DFT results

tetragonal BaTiO3 (space group P4mm), Ti vacancy; r2SCAN with HSE06 band edges (remark: By its imaginary polar vibration the perfect crystal would distort at 0 K, and these numbers are for the undistorted form); full width at half maximum of the emission band at 300 K for electron capture at charge +1 0.80 eV